Computed values

Within r²SCAN+rVV10, RuC4O4F6 in P-1 is found to have a site moments (Ru) of 0.75 μB.
Rb2AgU2S6 in No. 12 was studied in r²SCAN+rVV10, where its site moments (U) equals 1.56 μB.
Within r²SCAN, V12CrAl3 in No. 47 is found to have a site moments (Cr) of -1.81 μB.
Cu2RhO2(SeO4) in No. 15 was studied in r²SCAN, where its site moments (Cu) equals 0.34 μB and its site moments (Rh) equals 0.06 μB.
Within r²SCAN+rVV10, K3UV2Se6 in No. 12 is found to have a site moments (U) of 1.91 μB and a site moments (V) of 2.33 μB.
Within r²SCAN+U, Mn2HfTiO6 in R3 is found to have a site moments (Ti) of 0.03 μB.
Within r²SCAN, FeCoNiZn in No. 216 is found to have a site moments (Fe) of 3.06 μB, a site moments (Co) of 1.66 μB, a site moments (Ni) of 0.68 μB and a site moments (Zn) of -0.06 μB.
Within r²SCAN, Ba2Eu(AsO4)2 in No. 166 is found to have a site moments (Eu) of 6.84 μB.
HfNb3Co8 in P3m1 was studied in r²SCAN, where its site moments (Hf) equals -0.27 μB.
Within r²SCAN, Mn2FeRh in No. 119 is found to have a site moments (Fe) of 3.08 μB and a site moments (Rh) of 0.35 μB.
Within r²SCAN, Ba4AgBi in No. 15 is found to have a site moments (Ag) of 0.07 μB.
Cs2CrNp2Se6 in No. 12 was studied in r²SCAN+rVV10, where its site moments (Cr) equals 3.06 μB.
C11H18EuI2N4O3 in No. 2 was studied in r²SCAN+rVV10, where its site moments (Eu) equals 6.51 μB.
Rb4Y3PaSe8 in R-3m was studied in r²SCAN+rVV10, where its site moments (Pa) equals 1.30 μB.
Ca2NpIr3 in No. 166 was studied in r²SCAN, where its site moments (Ca) equals 0.04 μB, its site moments (Np) equals 2.62 μB and its site moments (Ir) equals -0.15 μB.
Ba4FeTa10O30 in No. 44 was studied in r²SCAN+U, where its site moments (Fe) equals 3.53 μB.
Within r²SCAN, V5RhIr4 in No. 123 is found to have a site moments (Rh) of -0.04 μB.
Within r²SCAN, Y2CoRh in No. 123 is found to have a site moments (Y) of -0.17 μB, a site moments (Co) of 1.41 μB and a site moments (Rh) of -0.13 μB.
Li3Mn2ScSe6 in No. 12 was studied in r²SCAN, where its site moments (Mn) equals 3.99 μB and its site moments (Sc) equals 0.03 μB.
Within r²SCAN+rVV10, U2HfS6 in No. 12 is found to have a site moments (U) of 1.89 μB.
Within r²SCAN+U, Sn3MoF9 in No. 9 is found to have a site moments (Mo) of 1.76 μB.
Within r²SCAN, Hf4FeCu3 in No. 47 is found to have a site moments (Fe) of -1.65 μB.
Within r²SCAN, Ni2RhGe in No. 69 is found to have a site moments (Rh) of 0.23 μB.
Within r²SCAN+U+rVV10, CrTa2F12 in No. 2 is found to have a site moments (Cr) of 3.15 μB.